formula & symmetry & system & functional & result & expt. \\
\hline
CuInTe2 & Pmn21, orthorhombic & - & r2SCAN+rVV10 & isochoric heat capacity (50 K) 47.6 J/(mol K); isochoric heat capacity (100 K) 78.0 J/(mol K); isochoric heat capacity (200 K) 93.2 J/(mol K); isochoric heat capacity (298 K) 96.8 J/(mol K); isochoric heat capacity (600 K) 99.2 J/(mol K); isochoric heat capacity (1000 K) 99.6 J/(mol K) & - \\
InRhF6 & C2/m, monoclinic & - & r2SCAN+rVV10 & vibrational entropy (50 K) 20.0 J/(mol K); vibrational entropy (100 K) 58.4 J/(mol K); vibrational entropy (200 K) 132.8 J/(mol K); vibrational entropy (298 K) 192.8 J/(mol K); vibrational entropy (600 K) 317.6 J/(mol K); vibrational entropy (1000 K) 416.0 J/(mol K) & - \\
Ti3VCo4 & P4/mmm, tetragonal & - & PBEsol+DMFT & electronic heat capacity coefficient γ 53.736 mJ/(mol K²) & - \\
Li3MoO4 & Pc, monoclinic & - & harmonic phonons (r2SCAN+U, with PBEsol+U's Born charges) & ratio of the lowest phonon gap's upper edge to its lower (1 if there is no gap) by r2SCAN+U 1.08; zero-point energy by r2SCAN+U 69.8 meV per atom; vibrational entropy at 298 K by r2SCAN+U 134.4 J/(mol K); harmonic heat capacity at 298 K by r2SCAN+U 150.4 J/(mol K); harmonic heat capacity per volume at 298 K by r2SCAN+U 3.40 MJ/(m³·K) & - \\
Ti3Zn2Al2 & Cmmm & - & r²SCAN & energy above hull 13 meV/atom; cohesive energy 3.82 eV/atom; states at Fermi level 0.52 per eV per atom; unenhanced Sommerfeld coefficient 8.61 mJ/(mol K²); density 5.01 g/cm³ & - \\
Hf2Ni9Al & P4/mmm, tetragonal & - & r²SCAN & energy above hull 11 meV/atom; cohesive energy 5.31 eV/atom; states at Fermi level 0.38 per eV per atom; unenhanced Sommerfeld coefficient 10.7 mJ/(mol K²); density 10.49 g/cm³; formation energy with spin-orbit coupling -0.468 eV/atom & - \\
Pt2GeSi2 & P21/m, monoclinic & - & r²SCAN & energy above hull 107 meV/atom; cohesive energy 5.36 eV/atom; states at Fermi level 0.31 per eV per atom; unenhanced Sommerfeld coefficient 3.65 mJ/(mol K²); density 10.08 g/cm³; formation energy with spin-orbit coupling -0.429 eV/atom & - \\
Pt2AuBi4 & Fd-3m & - & r2SCAN+rVV10 & energy above hull 102 meV/atom; cohesive energy 3.88 eV/atom; states at Fermi level 0.39 per eV per atom; unenhanced Sommerfeld coefficient 6.37 mJ/(mol K²); density 12.17 g/cm³; formation energy with spin-orbit coupling -0.057 eV/atom & - \\
Sc2MgFeC & P4/mmm, tetragonal & - & r²SCAN & energy above hull 96 meV/atom; cohesive energy 4.68 eV/atom; states at Fermi level 0.32 per eV per atom; unenhanced Sommerfeld coefficient 3.75 mJ/(mol K²); density 3.71 g/cm³ & - \\
fcc Pt & - & - & PBEsol + SOC & London penetration depth 32 nm; coherence length 780 nm; Sommerfeld coefficient with phonon enhancement 5.9 mJ/(K² mol of formula units); states of both spins at Fermi level 1.72 per eV per atom; plasma energy 7.6 eV; root mean square Fermi speed 0.44 ×10⁶ m/s & Sommerfeld coefficient = 6.8 mJ/(mol K²) (low-temperature calorimetry), plasma energy = 5.1 eV \\
Fe3TiSi2 & P-3m1 & - & GGA-PBEsol & mean linear thermal expansion coefficient at 300 K 7.355 10⁻⁶/K; mean Grüneisen parameter at 300 K 1.747; heat capacity at constant pressure at 300 K 127.20 J/(mol K) & - \\
InAlPBi & P2221, orthorhombic & - & PET-OMAD-S (machine-learned potential) & lowest optical phonon at the zone centre (negative if imaginary) 29.33 cm⁻¹; mean linear thermal expansion coefficient at 300 K 5.968 10⁻⁶/K; mean Grüneisen parameter at 300 K 0.671; heat capacity at constant pressure at 300 K 92.44 J/(mol K); entropy at 298.15 K 147.12 J/(mol K) & - \\
TiIn & P4/mmm & - & PBEsol+DMFT & electronic heat capacity coefficient γ 5.788 mJ/(mol K²) & - \\
LaRuNiAs2 & P4/nmm, tetragonal & (100) slab, 6.4 Å thick film & PBEsol+DMFT & electronic heat capacity coefficient γ 10.080 mJ/(mol K²) & - \\
Rb2PbO3 & Cmc21 & - & a learned potential, harmonic, on a structure that the potential relaxed and DFT didn't & ratio of the lowest phonon gap's upper edge to its lower (1 if there is no gap) by a learned potential 1.1; zero-point energy by a learned potential 41.2 meV per atom; vibrational entropy at 298 K by a learned potential 198.6 J/(mol K) & - \\
RuRhGaGe & F-43m, cubic & - & r²SCAN & energy above hull 82 meV/atom; cohesive energy 5.04 eV/atom; states at Fermi level 0.25 per eV per atom; unenhanced Sommerfeld coefficient 2.40 mJ/(mol K²); density 10.54 g/cm³ & - \\
NiRuBe2 & Fm-3m, cubic & - & r2SCAN, harmonic & ratio of the lowest phonon gap's upper edge to its lower (1 if there is no gap) by r2SCAN 1.87; zero-point energy by r2SCAN 59.9 meV per atom; vibrational entropy at 298 K by r2SCAN 82.4 J/(mol K) & - \\
Ba2Ni9B6 & R-3c, rhombohedral & - & r²SCAN & energy above hull 0.0 meV/atom; cohesive energy 5.21 eV/atom; states at Fermi level 0.37 per eV per atom; unenhanced Sommerfeld coefficient 14.8 mJ/(mol K²); density 6.98 g/cm³ & - \\
Nb2CuAl3 & P63/mmc, hexagonal & - & PBEsol+DMFT & electronic heat capacity coefficient γ 5.238 mJ/(mol K²) & - \\
TaNbPd & P4/nmm & -1.5% biaxial strain in the (001) plane & PBEsol+DMFT & electronic heat capacity coefficient γ 5.064 mJ/(mol K²) & - \\
V2Ni6Cu & P42/mnm, tetragonal & - & r²SCAN & energy above hull 53 meV/atom; cohesive energy 4.72 eV/atom; states at Fermi level 0.88 per eV per atom; unenhanced Sommerfeld coefficient 18.54 mJ/(mol K²); density 8.73 g/cm³ & - \\
WMoRhCo5 & Amm2, orthorhombic & - & PBEsol+DMFT & electronic heat capacity coefficient γ 33.464 mJ/(mol K²) & - \\
IrCo2Pt2 & P4/n & - & PBEsol+DMFT & electronic heat capacity coefficient γ 49.065 mJ/(mol K²) & - \\
Rh3In2Se2 & R-3m, rhombohedral & - & r²SCAN & energy above hull 7 meV/atom; cohesive energy 4.26 eV/atom; states at Fermi level 0.48 per eV per atom; unenhanced Sommerfeld coefficient 7.91 mJ/(mol K²); density 8.80 g/cm³ & - \\
CaPdAl & Imma & - & r²SCAN & energy above hull 36 meV/atom; cohesive energy 3.98 eV/atom; states at Fermi level 0.40 per eV per atom; unenhanced Sommerfeld coefficient 2.82 mJ/(mol K²); density 4.97 g/cm³ & - \\
Hf3NbPd8 & C2/m, monoclinic & constrained to the NbV3Pd8 lattice & PBEsol+DMFT & electronic heat capacity coefficient γ 17.09 mJ/(mol K²) & - \\
CaY2Ge2 & P4/mbm, tetragonal & - & r²SCAN & energy above hull 88 meV/atom; cohesive energy 4.45 eV/atom; states at Fermi level 0.30 per eV per atom; unenhanced Sommerfeld coefficient 3.50 mJ/(mol K²); density 4.88 g/cm³ & - \\
Mg17GaAl11 & Cm, monoclinic & - & r²SCAN & energy above hull 5 meV/atom; cohesive energy 2.49 eV/atom; states at Fermi level 0.32 per eV per atom; unenhanced Sommerfeld coefficient 21.5 mJ/(mol K²); density 2.27 g/cm³ & - \\
TiCr2P3 & Pm, monoclinic & - & r²SCAN & energy above hull 37 meV/atom; cohesive energy 4.42 eV/atom; states at Fermi level 0.49 per eV per atom; unenhanced Sommerfeld coefficient 6.84 mJ/(mol K²); density 4.53 g/cm³ & - \\
Sr2BiMnSe5 & Cmc21, orthorhombic & - & r2SCAN+rVV10 & energy above hull 55 meV/atom; cohesive energy 3.95 eV/atom; states at Fermi level 0.33 per eV per atom; unenhanced Sommerfeld coefficient 7.11 mJ/(mol K²); density 5.67 g/cm³; formation energy with spin-orbit coupling -1.317 eV/atom & - \\
Al3TiRh4 & P4/mmm, tetragonal & - & PBEsol+DMFT & electronic heat capacity coefficient γ 12.816 mJ/(mol K²) & - \\
BaRhPtSn2 & P4/nmm, tetragonal & - & r²SCAN & energy above hull 0.0 meV/atom; cohesive energy 4.71 eV/atom; states at Fermi level 0.62 per eV per atom; unenhanced Sommerfeld coefficient 7.25 mJ/(mol K²); density 9.41 g/cm³; formation energy with spin-orbit coupling -0.763 eV/atom & - \\